Computed values

Within r2SCAN+U+rVV10, MnPbCl₆ (space group #166) is found to have a calculated E_g^dir of 1.19 eV and a calculated E_g (with SOC) of 1.17 eV.